First-principles data

Calculations on Sn3ZnIr2Ca2 in Cm with r²SCAN yield a real permittivity ε′ at 633 nm of -0.23 and an ε2 at 633 nm of 12.

Calculations on Sn4Mg3La2 in Cmce with r²SCAN yield a real permittivity ε′ at 633 nm of -1.5 and an ε2 at 633 nm of 21.

With r²SCAN, we obtain for Ga3Cu4 in R-3 a real permittivity ε′ at 633 nm of -21 and an ε2 at 633 nm of 27.

Calculations on In3PdCa4 in P4/mmm with r²SCAN yield a real permittivity ε′ at 633 nm of -10 and an ε2 at 633 nm of 9.7.